| Compound | Space group | Functional | Result |
|---|---|---|---|
| HgLi | R-3m, #166 | PET-MAD-S 1.6 (machine-learned potential) | unit cell volume (hexagonal axes) 117.5 Å³; number of formula units Z 3 |
| niobium monoselenide (NbSe) | P-6m2, #187 | PET-OMat-S (machine-learned potential) | unit cell volume 36.26 Å³; number of atoms in the cell 2 |
| Al2In2S5O | C2, #5 | r2SCAN | cell volume V 358.8 Å³; number of formula units Z 2 |
| ordered W0.5Mo0.5 | Cmmm, #65 | SevenNet-0 (machine-learned potential) | conventional cell volume (4 atoms) 64.47 Å³ |
| NiHoAs2 | P4/nmm, #129 | PBE | cell volume 145.5 Å³; number of atoms in the cell 8 |
| C24H14N2O2Te2 | P2_1/c, #14 | HSE06+D3 | unit cell volume 986.9 Å³; number of formula units Z 2; volume per atom 11.21 Å³ |
| Al2AuPt2Ru | P-4m2, #115 | mBEEF | volume of the conventional unit cell (6 atoms) 102.7 Å³ |
| ordered HfSe2Br1.5Cl0.5 | P1, #1 | PET-OMAD-S+D3(BJ) (machine-learned potential) | unit cell volume (10 atoms) 244.3 Å³ |
| NbTiLaO6 | P3, #143 | r2SCAN | unit-cell volume 122.0 Å³; number of formula units Z 1; volume per atom 13.55 Å³ |
| Co2CaSiP | Fmm2, #42 | HSE06 | conventional cell volume (Z = 4) 278.8 Å³ |
| NaCu2F6 | C2/m | r2SCAN | unit cell volume (Z = 2) 221.2 Å³; volume per atom 12.29 Å³ |
| ZnCu2GeSe3Te | Cm, #8 | PET-MAD-S 1.6 (machine-learned potential) | unit-cell volume 369.9 Å³; number of atoms in the cell 16 |